With HSEsol, we obtain for chromite (Cr₂FeO₄) a unit cell volume (56 atoms) of 570.1 Å³.
Calculations on Sc₃As₂ [R-3m] with r2SCAN yield a unit cell volume (hexagonal axes, 30 atoms) of 673.7 Å³ and a volume per atom of 22.46 Å³.
With r2SCAN, we obtain for Pt₂BaAs₂ [P4/nmm] a unit cell volume of 210.7 Å³ and a number of formula units Z of 2.
With optB88-vdW, we obtain for Si4C3Ge [P3m1] a conventional cell volume of 109.1 Å³, a number of formula units Z of 1 and a volume per atom of 13.64 Å³.
Calculations on Ba2SnTi3O9 [P4/mmm] with MACE-MPA-0+D3(BJ) (machine-learned potential) yield a volume of the unit cell of 189.5 Å³ and a number of atoms in the cell of 15.
With Stillinger-Weber (force field), we obtain for HgCd₃STe₃ [Pmm2] a cell volume of 251.1 Å³, a number of formula units Z of 1 and a volume per atom of 31.38 Å³.
With r2SCAN+rVV10, we obtain for CsSbCl₆ [R-3] a cell volume V (hexagonal axes) of 691.9 Å³ and a number of atoms in the cell of 24.
With r2SCAN, we obtain for Zn₁₁Mn₃ [Immm] a volume of the conventional unit cell of 410.5 Å³ and a number of formula units Z of 2.
With PBEsol, we obtain for Sn4S7Se [R3m] a volume of the unit cell (hexagonal axes) of 848.0 Å³ and a number of formula units Z of 3.
With PET-MAD-S 1.6 (machine-learned potential), we obtain for rock-salt SnTe [Fm-3m] a unit cell volume (8 atoms) of 260.8 Å³.
Calculations on SnIn₃Mg₄ [P4/mmm] with PET-OMat-S (machine-learned potential) yield a cell volume V (Z = 1) of 189.6 Å³ and a volume per atom of 23.70 Å³.
Calculations on Al₂NiRh [P4/mmm] with MACE-MPA-0 (machine-learned potential) yield a unit cell volume of 51.22 Å³ and a number of atoms in the cell of 4.
Calculations on V₃HfN₄ [Pm-3m] with SevenNet-l3i5 (machine-learned potential) yield a conventional cell volume of 77.35 Å³ and a number of atoms in the cell of 8.
Calculations on ULu₂O₆ [P321] with r2SCAN yield a cell volume of 381.2 Å³ and a number of formula units Z of 3.
Calculations on Ta₂Mg₂YLaCa₂O₁₂ [P1] with r2SCAN yield a unit-cell volume of 241.4 Å³ and a number of formula units Z of 1.
Calculations on Ag₂Ba₂S₂Se [C2/m] with MACE-MPA-0+D3(BJ) (machine-learned potential) yield a unit cell volume (Z = 2) of 393.9 Å³ and a volume per atom of 28.14 Å³.